triclinic ZnFeP$_{2}$O$_{7}$ (P$\bar{1}$)
functional: r2SCAN+U
vibrational entropy at 50 K: 12 J/(mol K)
vibrational entropy at 100 K: 47 J/(mol K)
vibrational entropy at 200 K: 122 J/(mol K)
vibrational entropy at 298 K: 187 J/(mol K)
vibrational entropy at 600 K: 336 J/(mol K)
vibrational entropy at 1000 K: 463 J/(mol K)

O3-CoO$_{2}$, 2D slab, 2 layers thick
functional: PBEsol+DMFT
electronic heat capacity coefficient: 23.748 mJ/(mol K²)

tetragonal Na$_{5}$Er$_{4}$Si$_{4}$O$_{16}$F (I$\bar{4}$)
functional: DFT-r2SCAN
constant-volume heat capacity (Cv, 50 K): 90 J/(mol K)
constant-volume heat capacity (Cv, 100 K): 255 J/(mol K)
constant-volume heat capacity (Cv, 200 K): 450 J/(mol K)
constant-volume heat capacity (Cv, 298 K): 552 J/(mol K)
constant-volume heat capacity (Cv, 600 K): 678 J/(mol K)
constant-volume heat capacity (Cv, 1000 K): 720 J/(mol K)

GaAl2N3 (Cm)
functional: DFT-r2SCAN
vibrational entropy at 50 K: 1.8 J/(mol K)
vibrational entropy at 100 K: 10.2 J/(mol K)
vibrational entropy at 200 K: 39.6 J/(mol K)
vibrational entropy at 298 K: 71.4 J/(mol K)
vibrational entropy at 600 K: 151.8 J/(mol K)
vibrational entropy at 1000 K: 222.6 J/(mol K)